Simulation summary

La2NiN2 (space group I4/mmm) by r2SCAN meta-GGA → conventional cell volume (Z = 2) 170.3 Å³
zinc-blende GaAs (space group F-43m) by DFT (PBE) → cell volume V 191.9 Å³, number of atoms in the cell 8
Sc₃SrAs₃ (space group R3m) by r2SCAN meta-GGA → volume of the conventional unit cell (hexagonal axes, Z = 3) 509.9 Å³, volume per atom 24.28 Å³
actinium (space group Fm3̄m) by rSCAN → cell volume 185.1 Å³, number of atoms in the cell 4, volume per atom 46.28 Å³
Li3CrH6 (space group C2/m) by PET-OMat-S (machine-learned potential) → conventional cell volume 166.8 Å³, number of formula units Z 2
RbHgTlCl6 (space group P312) by MACE-MPA-0 (machine-learned potential) → unit cell volume (9 atoms) 312.7 Å³, volume per atom 34.74 Å³
SnW₃ (space group Pm3̄n) by MACE-MPA-0 (machine-learned potential) → unit cell volume 132.9 Å³, number of atoms in the cell 8
niobia (space group Cmm2) by r2SCAN meta-GGA → unit cell volume (Z = 2) 196.3 Å³, volume per atom 14.02 Å³